* La4MgPd in F-43m: r2SCAN meta-GGA avg. Bader charge (La) 0.65 e, avg. Bader charge (Mg) -0.68 e, avg. Bader charge (Pd) -1.91 e
* TlCuInF6 in Imma: r²SCAN+U avg. Bader charge (Tl) 0.91 e, avg. Bader charge (Cu) 1.48 e, avg. Bader charge (In) 2.20 e, avg. Bader charge (F) -0.76 e
* Ti₆O in Cmmm: r2SCAN meta-GGA avg. Bader charge (O) -1.49 e
* InTiS₂ in P3m1: r²SCAN+rVV10 avg. Bader charge (In) 0.38 e, avg. Bader charge (Ti) 1.78 e, avg. Bader charge (S) -1.08 e
* Rb2BaBi2O7 in I4/mmm: r2SCAN meta-GGA avg. Bader charge (Rb) 0.85 e, avg. Bader charge (Ba) 1.61 e, avg. Bader charge (Bi) 2.55 e, avg. Bader charge (O) -1.20 e
* Yb₂Zn₁₇ in R3̄m: r2SCAN meta-GGA avg. Bader charge (Yb) 1.38 e, avg. Bader charge (Zn) -0.16 e
* Sr₃AlSb₃ in Cmce: r²SCAN+rVV10 avg. Bader charge (Sr) 1.42 e, avg. Bader charge (Al) 1.59 e, avg. Bader charge (Sb) -1.95 e
* Ag₇Au₂Al₂ in C2/m: r2SCAN meta-GGA avg. Bader charge (Ag) -0.13 e, avg. Bader charge (Au) -1.17 e, avg. Bader charge (Al) 1.62 e